Calculated properties

* ZnLiSi (space group P63/mmc): r²SCAN unit cell volume (Z = 2) 91.50 Å³, volume per atom 15.25 Å³
* Ca2Rh5InAs2 (space group P4/mbm): r²SCAN unit cell volume 343.8 Å³, number of atoms in the cell 20, volume per atom 17.19 Å³
* GeBiSbSe4 (space group I-4m2): MACE-MPA-0 (machine-learned potential) unit cell volume 386.5 Å³, number of atoms in the cell 14
* In4CN2O (space group I-42m): CHGNet 0.3.0 (machine-learned potential) unit cell volume (16 atoms) 269.4 Å³
* VCoSi (space group F-43m): r²SCAN unit cell volume (Z = 4) 155.8 Å³
* GaGe8As (space group R3m): r²SCAN unit cell volume (hexagonal axes) 686.4 Å³, number of atoms in the cell 30
* K4CO5 (space group P21): GGA-PBEsol unit cell volume 336.0 Å³, number of formula units Z 2
* CSi3O8 (space group R3m): GGA-PBEsol unit cell volume (hexagonal axes, 36 atoms) 545.9 Å³